We ran r2SCAN+rVV10 on C12H19NO2 (Cc) and found that its E_above_hull is 91 meV/atom, its atomization energy per atom is 4.59 eV atom⁻¹ and its density is 1.41 g/cm^3. When CsNpPuO6 (C2/m) is calculated with r2SCAN+U, the E_above_hull is 51 meV/atom and the density is 6.87 g/cm^3. We ran DFT (r2SCAN) on V5Ga4 (P63/mcm) and found that its E_above_hull is 43 meV/atom, its atomization energy per atom is 4.11 eV atom⁻¹ and its density is 6.88 g/cm^3. When KSrAsO4·8H2O (I4_1md) is calculated with DFT (r2SCAN), the E_above_hull is 0.0 meV/atom, the atomization energy per atom is 3.82 eV atom⁻¹ and the density is 2.29 g/cm^3. When U2O2IBr (P4mm) is calculated with r2SCAN+rVV10, the E_above_hull is 6 meV/atom, the atomization energy per atom is 6.04 eV atom⁻¹, the density is 8.72 g/cm^3 and the E_form (SOC) is -2.555 eV atom⁻¹. When Tm2Mn2O7 (Fd-3m) is calculated with r2SCAN+U (remark: 4f levels left out), the E_above_hull is 0.0 meV/atom, the density is 7.87 g/cm^3 and the net magnetisation without the 4f contribution is 6 μB per formula unit. When Sr2RhRuO6 (R-3) is calculated with DFT (r2SCAN), the E_above_hull is 0.0 meV/atom, the atomization energy per atom is 5.22 eV atom⁻¹ and the density is 6.50 g/cm^3. We ran r2SCAN+U on CaFeF5 (C2/c) and found that its E_above_hull is 17 meV/atom and its density is 3.13 g/cm^3. In the lab, CaFeF5 (P21/c) shows a density of 3.22 g/cm³. When NaMgPdCl6 (C2/c) is calculated with DFT (r2SCAN), the E_above_hull is 31 meV/atom, the atomization energy per atom is 3.06 eV atom⁻¹ and the density is 2.87 g/cm^3. When C14H12CuN6O2S2 (P-1) is calculated with r2SCAN+rVV10, the E_above_hull is 207 meV/atom, the atomization energy per atom is 5.00 eV atom⁻¹ and the density is 1.71 g/cm^3. When KEuIrH6 (F-43m) is calculated with DFT (r2SCAN), the E_above_hull is 0.0 meV/atom, the atomization energy per atom is 3.30 eV atom⁻¹, the density is 5.71 g/cm^3 and the E_form (SOC) is -0.614 eV atom⁻¹. We ran r2SCAN+U on K6Cu2O5 (C2/m) and found that its E_above_hull is 40 meV/atom and its density is 2.93 g/cm^3. When CoFeGe2O6 (C2/c) is calculated with r2SCAN+U, the E_above_hull is 14 meV/atom and the density is 5.26 g/cm^3. We ran DFT (r2SCAN) on FeSi-type RuSi (P2_13) and found that its E_above_hull is 0.0 meV/atom, its atomization energy per atom is 6.14 eV atom⁻¹ and its density is 8.24 g/cm^3. As measured, it has a density of 8.3 g/cm³ (cubic, T^4). When RbNaFeBr4 (P2_1) is calculated with r2SCAN+U+rVV10, the E_above_hull is 50 meV/atom and the density is 3.66 g/cm^3. When Rb2Li2TeSe (P4mm) is calculated with r2SCAN+rVV10, the E_above_hull is 15 meV/atom, the atomization energy per atom is 2.99 eV atom⁻¹, the density is 3.75 g/cm^3 and the E_form (SOC) is -1.305 eV atom⁻¹. When Ba2TiSi2O8 (P4bm) is calculated with DFT (r2SCAN), the E_above_hull is 0.0 meV/atom, the atomization energy per atom is 6.43 eV atom⁻¹ and the density is 4.41 g/cm^3. Experiment gives it a density of 4.43 g/cm³ (fresnoite). We ran DFT (r2SCAN) on Na2LiAlF6 (P21/c) and found that its E_above_hull is 0.0 meV/atom, its atomization energy per atom is 4.70 eV atom⁻¹ and its density is 3.11 g/cm^3. When NaBa2PuO6 (Fm-3m) is calculated with DFT (r2SCAN), the E_above_hull is 12 meV/atom, the atomization energy per atom is 5.33 eV atom⁻¹, the density is 6.84 g/cm^3 and the E_form (SOC) is -2.855 eV atom⁻¹. When C24H20N6O2 (P-1) is calculated with r2SCAN+rVV10, the E_above_hull is 230 meV/atom, the atomization energy per atom is 5.17 eV atom⁻¹ and the density is 1.51 g/cm^3. When MgTiO(BO3) (P2_1/c) is calculated with r2SCAN+U, the E_above_hull is 0.0 meV/atom and the density is 3.52 g/cm^3. We ran r2SCAN+rVV10 on Pb2Bi2Se2S3 (P-3m1) and found that its E_above_hull is 4 meV/atom, its atomization energy per atom is 3.43 eV atom⁻¹, its density is 7.36 g/cm^3 and its E_form (SOC) is -0.433 eV atom⁻¹. When Tl2InPuBr8 (P2/m) is calculated with r2SCAN+rVV10, the E_above_hull is 94 meV/atom, the atomization energy per atom is 3.14 eV atom⁻¹, the density is 5.49 g/cm^3 and the E_form (SOC) is -1.195 eV atom⁻¹. We ran DFT (r2SCAN) on Li3PaPu3S8 (R-3m) and found that its E_above_hull is 33 meV/atom, its atomization energy per atom is 4.87 eV atom⁻¹, its density is 5.93 g/cm^3 and its E_form (SOC) is -1.889 eV atom⁻¹. We ran r2SCAN+U+rVV10 on Rb2MnI2Cl4 (I4/mmm) and found that its E_above_hull is 132 meV/atom, its density is 3.73 g/cm^3 and its E_form (SOC) is -1.445 eV atom⁻¹. When orthorhombic Sc2W3O12 is calculated with DFT (r2SCAN), the E_above_hull is 0.0 meV/atom, the atomization energy per atom is 6.68 eV atom⁻¹, the density is 4.43 g/cm^3 and the E_form (SOC) is -2.786 eV atom⁻¹. In the lab, Sc2W3O12 (Pbcn) shows a density of 4440 kg/m³ and a formation enthalpy of -4657 kJ/mol. When CuAlBr3Cl (P1) is calculated with r2SCAN+rVV10, the E_above_hull is 14 meV/atom, the atomization energy per atom is 3.35 eV atom⁻¹ and the density is 3.78 g/cm^3. We ran r2SCAN+U on knorringite (Mg3Cr2Si3O12) and found that its E_above_hull is 49 meV/atom and its density is 3.85 g/cm^3. Measurements on it find a density of 3.85 g/cm³ (knorringite (garnet)). When CaBr2·4H2O (P-1) is calculated with r2SCAN+rVV10, the E_above_hull is 0.0 meV/atom, the atomization energy per atom is 3.70 eV atom⁻¹ and the density is 2.66 g/cm^3. We ran DFT (r2SCAN) on AgBi6O4(PO4)4 (P-1) and found that its E_above_hull is 0.0 meV/atom, its atomization energy per atom is 4.65 eV atom⁻¹, its density is 7.13 g/cm^3 and its E_form (SOC) is -1.750 eV atom⁻¹. We ran r2SCAN+U on Na2Mn(PO4)F (P2_1/c) and found that its E_above_hull is 0.0 meV/atom and its density is 3.32 g/cm^3. We ran r2SCAN+rVV10 on C2H5N5 (P2_1/c) and found that its E_above_hull is 218 meV/atom, its atomization energy per atom is 4.27 eV atom⁻¹ and its density is 1.65 g/cm^3.